DFT results

Q: What does HSE give for cubic Bi2MgS4 (bismuth magnesium sulfide) [Fd-3m]?
A: The volume is 26.0 Å³ per atom.

Task: estimate the r²SCAN result for tetragonal RuPtCuAl3 intermetallic [I4/mmm].
Answer: volume 13.4 Å³ per atom